Calculated properties

## rhombohedral Mg$_{3}$Pd$_{4}$Sb in R$\bar{3}$m
DFT (r2SCAN) results
total magnetic moment: 0.00 μB/formula unit

## orthorhombic PdCu$_{5}$ in Cmmm
DFT (r2SCAN) results
net magnetisation: 0.00 μB per formula unit